With r²SCAN+rVV10, we obtain for monoclinic C10H10AuN2O2S8 (No. 14) a CIE L* of 50, a redness (a*) of 9, a yellowness (b*) of -4 and a chroma in the CIE L*a*b* colour space of 10.
Calculations on tetragonal CdF4Pb (No. 123) with r2SCAN yield a 2p-projected electron count per F site in the occupied bands of 5.7 and a centroid of the occupied F 2p PDOS (E_VBM = 0) of -2.87 eV.
With r2SCAN, we obtain for the (110) surface of monoclinic Mo6O24Rb8Zr (No. 12) (top layer O, then Rb and 2 O) an O surface-atom displacement along the outward normal, referenced to the slab center of -0.12 Å.
With r2SCAN, we obtain for a neutral Bi-on-I antisite in YbBi2O4I (P4/mmm) (32-atom cell, from the pure elements) (remark: doubtful) a defect formation energy of 2.79 eV.